{"formula": "B2 MgY", "xc": "PET-OMat-S (machine-learned potential)", "volume of the conventional unit cell [Å³]": 54.76, "number of atoms in the cell": 2}
{"formula": "MoGa3", "sg": "C2/m", "xc": "DFT-r2SCAN", "cell volume V [Å³]": 484.5, "number of atoms in the cell": 32}
{"formula": "NSc2", "sg": "P63mc, hexagonal", "xc": "DFT-PBEsol", "cell volume V (Z = 2) [Å³]": 93.92}
{"formula": "BaZrN2", "sg": "P4/nmm", "xc": "DFT-r2SCAN", "conventional cell volume (8 atoms) [Å³]": 146.1}
{"formula": "As2BaHfO8", "sg": "C2/m, monoclinic", "xc": "DFT-r2SCAN", "cell volume (24 atoms) [Å³]": 380.1, "volume per atom [Å³]": 15.84}
{"formula": "SiSn", "sg": "C2/c, monoclinic", "xc": "DFT-PBE", "unit cell volume [Å³]": 438.8, "number of formula units Z": 8}
{"formula": "indium(III) telluride", "sg": "F-43m, cubic", "xc": "r²SCAN+rVV10", "unit cell volume [Å³]": 6448, "number of atoms in the cell": 180, "volume per atom [Å³]": 35.82}
{"formula": "AlGaLa4Ru4", "sg": "C2, monoclinic", "xc": "DFT-HSE06", "unit cell volume [Å³]": 439.8, "number of formula units Z": 2}
{"formula": "Co2CrNNi", "sg": "P4/mmm, tetragonal", "xc": "DFT-PBEsol", "conventional cell volume (5 atoms) [Å³]": 50.11}
{"formula": "AgCu5", "sg": "P4/mmm, tetragonal", "xc": "EAM (force field)", "unit cell volume (6 atoms) [Å³]": 76.65}
{"formula": "AuIn", "sg": "Cmcm, orthorhombic", "xc": "DFT-PBEsol", "unit cell volume [Å³]": 164.2, "number of atoms in the cell": 8}
{"formula": "BaCaO2", "sg": "P4/mmm, tetragonal", "xc": "PET-OMat-S (machine-learned potential)", "unit-cell volume (4 atoms) [Å³]": 74.76}
{"formula": "Cd2Na6O8", "sg": "P-6m2, hexagonal", "xc": "r²SCAN+rVV10", "unit cell volume (16 atoms) [Å³]": 197.8, "volume per atom [Å³]": 12.36}
{"formula": "CdMgO24S6Sn2", "sg": "R3, rhombohedral", "xc": "r²SCANh", "unit cell volume (hexagonal axes, 102 atoms) [Å³]": 1394}
{"formula": "H2Li2OS", "sg": "Pm, monoclinic", "xc": "DFT-r2SCAN", "volume of the unit cell (Z = 1) [Å³]": 70.01}
{"formula": "Cd8Cu16GdIS8Sn7Te23", "sg": "P1, triclinic", "xc": "r²SCAN+rVV10", "unit-cell volume [Å³]": 1752, "number of atoms in the cell": 64}
{"formula": "HfO4Pt", "sg": "I41md, tetragonal", "xc": "SG4", "unit cell volume (Z = 4) [Å³]": 279.9}
{"formula": "Pr2STe", "sg": "R3m, rhombohedral", "xc": "r²SCAN+rVV10", "unit-cell volume (hexagonal axes) [Å³]": 339.0, "number of atoms in the cell": 12}
{"formula": "Mg3N9Ti4V2", "sg": "I41/a, tetragonal", "xc": "DFT-r2SCAN", "unit-cell volume [Å³]": 1365, "number of formula units Z": 8}
{"formula": "Pt5Sc3", "sg": "P4/mmm, tetragonal", "xc": "DFT-PBE", "cell volume [Å³]": 135.4, "number of atoms in the cell": 8}
{"formula": "AgAu3La2Y6", "sg": "I4mm, tetragonal", "xc": "DFT-PBEsol", "unit cell volume [Å³]": 623.2, "number of formula units Z": 2, "volume per atom [Å³]": 25.97}
{"formula": "3R-molybdenum diselenide", "xc": "GFN1-xTB (tight binding)", "remark": "doubtful: it relaxed to a cell whose proportions differ from the given one's by over 8%", "conventional cell volume (hexagonal axes, 9 atoms) [Å³]": 181.6}
{"formula": "AlF3", "sg": "R-3m", "xc": "DFT-PBEsol", "volume of the unit cell (hexagonal axes) [Å³]": 140.9, "number of atoms in the cell": 12}
{"formula": "BaO6Pd2Ra", "sg": "P3m1, trigonal", "xc": "MS1", "unit cell volume (10 atoms) [Å³]": 156.9, "volume per atom [Å³]": 15.69}
{"formula": "Bi4SSc6Se", "sg": "C2/m, monoclinic", "xc": "DFT-HSE06", "unit-cell volume [Å³]": 579.7, "number of formula units Z": 2}
{"formula": "Si2Y2Zn", "sg": "Immm, orthorhombic", "xc": "HSE12s", "unit cell volume (10 atoms) [Å³]": 204.3}
{"formula": "DyGe3Ti", "sg": "P63/mmc, hexagonal", "xc": "DFT-r2SCAN", "volume of the conventional unit cell [Å³]": 191.7, "number of formula units Z": 2}
{"formula": "Cd3CoS4", "sg": "Amm2, orthorhombic", "xc": "PET-OMat-S (machine-learned potential)", "unit-cell volume (16 atoms) [Å³]": 384.3, "volume per atom [Å³]": 24.02}
{"formula": "Mg3O4Zn", "sg": "Pm-3m, cubic", "xc": "DFT (LDA)", "cell volume V (8 atoms) [Å³]": 73.68}
{"formula": "strontium tungstate", "sg": "P4/nbm, tetragonal", "xc": "DFT-r2SCAN", "cell volume V (Z = 2) [Å³]": 174.7}
{"formula": "Pt2W", "sg": "Immm, orthorhombic", "xc": "DFT-r2SCAN", "cell volume (6 atoms) [Å³]": 91.02}
{"formula": "Au3Bi2Na2Rb", "sg": "R-3m, rhombohedral", "xc": "DFT-r2SCAN", "cell volume V (hexagonal axes, 24 atoms) [Å³]": 678.6, "volume per atom [Å³]": 28.27}